{"compound": "Ac1 K3 O6 Y2", "space_group": "No. 12", "method": "r2SCAN meta-GGA", "mean atomic volume [Å³/atom]": 17}
{"compound": "Mo1 Si2 Ta2", "space_group": "No. 127", "method": "r2SCAN meta-GGA", "mean atomic volume [Å³/atom]": 15}